First-principles data

| formula | space group | method | result |
|---|---|---|---|
| Ag₂PdF₆ | No. 136 | DFT (r2SCAN) | energy above hull 0.0 meV/atom; cohesive energy 3.11 eV/atom; density 5.37 g/cm³ |
| CaMgF₄ | No. 15 | DFT (r2SCAN) | energy above hull 36 meV/atom; cohesive energy 5.22 eV/atom; density 3.18 g/cm³ |
| Rb₂ZnSnCl₆ | No. 1 | r2SCAN+rVV10 | energy above hull 38 meV/atom; cohesive energy 3.19 eV/atom; density 3.15 g/cm³; formation energy with spin-orbit coupling -1.723 eV/atom |
| InGaSe3 | C2/m | r2SCAN+rVV10 | energy above hull 81 meV/atom; cohesive energy 3.37 eV/atom; density 5.30 g/cm³ |